W3Mo (space group Pm-3n)
functional: EAM (force field)
cell volume V: 133.0 Å³
number of atoms in the cell: 8
volume per atom: 16.62 Å³

Ta4GaSi (space group #97)
functional: PBEsol
cell volume (Z = 2): 193.9 Å³
volume per atom: 16.16 Å³

HgZn2In2O6 (space group #160)
functional: r2SCAN
unit cell volume (hexagonal axes): 449.2 Å³
number of atoms in the cell: 33
volume per atom: 13.61 Å³

Nd2VCrO6 (space group #123)
functional: PBE
unit cell volume (Z = 1): 115.2 Å³
volume per atom: 11.52 Å³

La4Te3S5 (space group P2)
functional: PET-OMAD-S (machine-learned potential)
volume of the unit cell (12 atoms): 311.8 Å³

CsTbCdSe3 (space group Cmcm)
functional: BLYP
volume of the unit cell: 854.9 Å³
number of atoms in the cell: 24

MgSc2O4 (space group #74)
functional: r2SCAN+rVV10
volume of the conventional unit cell (Z = 4): 327.6 Å³

beta-tin Ge (space group I41/amd)
functional: PBEsol
volume of the unit cell: 73.52 Å³
number of atoms in the cell: 4